DFT results

Crystal	Space group	Functional	Computed excess of the smallest direct bandgap over the fundamental bandgap at the DD-RSH-CAM level [eV]
scandium sesquiselenide (Sc2Se3)	Fddd	DD-RSH-CAM with spin-orbit coupling	0.01
Tl2AgAl3Si3O12	Cc	DD-RSH-CAM with spin-orbit coupling	0.00
P4Se5	P21	DD-RSH-CAM with spin-orbit coupling	0.06